At the GGA-PBEsol level, YMn2Ge2 (I4/mmm) shows a volume of the conventional unit cell (Z = 2) of 161.0 Å³ and a volume per atom of 16.10 Å³.
According to GGA-PBEsol, In6La (P4/nbm) has a unit cell volume of 369.9 Å³, a number of atoms in the cell of 14 and a volume per atom of 26.42 Å³.
According to Stillinger-Weber (force field), Zn4SeSTe2 (Aem2) has a conventional cell volume of 795.1 Å³, a number of formula units Z of 4 and a volume per atom of 24.85 Å³.
At the r²SCAN level, B2CdH4O6 (C2/c) shows a unit cell volume of 406.1 Å³ and a number of atoms in the cell of 52.
According to MACE-MPA-0 (machine-learned potential), Si4CGe3 (Cm) has a cell volume of 294.5 Å³ and a number of formula units Z of 2.
At the r²SCAN level, OZn2Zr3 (P4132) shows a unit cell volume (Z = 4) of 387.2 Å³.
At the GGA-PBEsol level, I3O9Y (P21/c) shows a unit-cell volume of 747.1 Å³, a number of formula units Z of 4 and a volume per atom of 14.37 Å³.
According to r²SCAN, Co4Hf5In (P4/mmm) has a cell volume V of 170.7 Å³, a number of formula units Z of 1 and a volume per atom of 17.07 Å³.
According to r²SCAN, Ga8Mg3Sr3 (Immm) has a conventional cell volume of 618.8 Å³ and a number of atoms in the cell of 28.
At the HSE level, CdSiY (P-62m) shows a unit-cell volume (Z = 3) of 193.3 Å³ and a volume per atom of 21.47 Å³.
At the rev-vdW-DF2 level, Ge2LaPt2Sc (P-3m1) shows a conventional cell volume (Z = 1) of 119.0 Å³ and a volume per atom of 19.84 Å³.
At the r²SCAN+rVV10 level, KSe3Ta (P63mc) shows a unit cell volume (Z = 2) of 276.5 Å³.
According to r²SCAN, InTi2W (P4/mmm) has a volume of the conventional unit cell of 69.60 Å³ and a number of atoms in the cell of 4.
At the r²SCAN level, F7TlW (P3) shows a unit cell volume of 158.3 Å³ and a number of atoms in the cell of 9.
According to r²SCAN, AlCu4Pt4 (I4/mmm) has a conventional cell volume (18 atoms) of 244.4 Å³.
At the rev-vdW-DF2 level, CaIrSn2 (Cmcm) shows a unit-cell volume of 355.7 Å³ and a number of formula units Z of 4.